Formula, Symmetry, Case, Functional, Result
AlGa2Sb3, "C222, #21", -, PET-MAD-S 1.6+D3(BJ) (machine-learned potential), mean phonon thermal conductivity κph at a temperature of 300 K 36.20 W/(m K); orientation-averaged phonon thermal conductivity at 300 K for isotopically pure material 36.88 W/(m K)
chalcopyrite ZnSiP2, I-42d, -0.8% uniaxial strain along [100], r2SCAN, mean phonon thermal conductivity κph at a temperature of 300 K 27.61 W/(m K); lattice thermal conductivity perpendicular to the c axis at 300 K 26.66 W/(m K); lattice thermal conductivity κL along c at 300 K 29.51 W/(m K); orientation-averaged phonon thermal conductivity at 300 K for isotopically pure material 28.67 W/(m K)
In4ZnMgO8, "F-43m, #216", -1.5% uniaxial strain parallel to [111], PET-OMAD-S (machine-learned potential), mean phonon thermal conductivity κph at a temperature of 300 K 15.70 W/(m K); lattice thermal conductivity perpendicular to the c axis at 300 K 15.99 W/(m K); lattice thermal conductivity κL along c at 300 K 15.12 W/(m K); orientation-averaged phonon thermal conductivity at 300 K for isotopically pure material 15.82 W/(m K)
AlSiCN, "P3m1, #156", under an applied pressure of 4 GPa, PET-MAD-S 1.6 (machine-learned potential), mean phonon thermal conductivity κph at a temperature of 300 K 299.3 W/(m K); lattice thermal conductivity perpendicular to the c axis at 300 K 328.1 W/(m K); lattice thermal conductivity κL along c at 300 K 241.8 W/(m K); orientation-averaged phonon thermal conductivity at 300 K for isotopically pure material 308.4 W/(m K)